crystal	space group	functional	cell volume (Z = 4) [Å³]	volume per atom [Å³]
ZrAuIn	F-43m, #216	r2SCAN meta-GGA	270.5	22.54